DFT results

[r2SCAN] As1 In1 Mn1 O5 (C2/c): net magnetic moment = 0.00 μB per formula unit
[r2SCAN] Se2 Sr1 (I4/mcm): net moment per formula unit = 0.00 μB
[r2SCAN+U] As1 Fe1 O4 (I-4): total magnetic moment per formula unit = 0.00 μB
[r2SCAN+U] Fe1 Ge1 Mg1 O4 (Pnma): total magnetization per formula unit = 0.00 Bohr magnetons
[vdW-DF-cx] Ba2 I6 Sr1 (P-62m): total spin moment per formula unit = 0.00 μB
[r2SCAN] Al1 Ni5 (Cmmm): total magnetization per formula unit = 2.19 Bohr magnetons
[MS-B86bl] Ag1 Ti1 (Pmma) (remark: another spin order may be lower): net moment = 1.35 μB/formula unit
[r2SCAN] Li2TlMnBr6 (P-1) (remark: another spin order may be lower): total spin moment = 4.0 μB/formula unit
[r2SCAN+rVV10] Cl2 I1 Lu3 O3 (C2/m): total magnetic moment = 0.00 μB/formula unit
[r2SCAN+rVV10] Mo1 Te1 (Pnma): magnetic moment = 0.00 μB per formula unit
[HISS] B2 Fe2 Pt1 (P4/mbm) (remark: another spin order may be lower): total magnetization = 5.81 μB per formula unit
[r2SCAN] Rh2InSi (Pmmn): net magnetic moment = 0.00 μB per formula unit
[r2SCAN+D4] Pt1 S1 Si1 (P213): net moment = 0.00 μB/formula unit
[r2SCAN] Co1 Ni1 Pt1 Ru3 (P4mm) (remark: another spin order may be lower): total spin moment = 2.84 μB per formula unit
[r2SCAN+rVV10] F6 Pb1 Th1 (C2): net magnetic moment = 0.00 μB per formula unit
[r2SCAN+rVV10] Ba3 Be1 Cl18 Zr6 (R-3c): total spin moment per formula unit = 0.00 μB